compound & symmetry & functional & result \\
\hline
Fe$_4$MnTiSi$_2$ & I4$_1$/amd & DFT-PBE & unit cell volume (Z = 4) 358.4 Å³; volume per atom 11.20 Å³ \\
InBPSb & R3m & DFT-HSE06 & unit cell volume (hexagonal axes) 508.1 Å³; number of atoms in the cell 24 \\